crystal; space group; functional; remark; energy of mixing from BeSe and BeS in the F-43m structure [meV/atom]
Be4Se3S; P-43m; PBEsol+D3(BJ); doubtful: it includes the strain energy of another functional's geometry; 8.975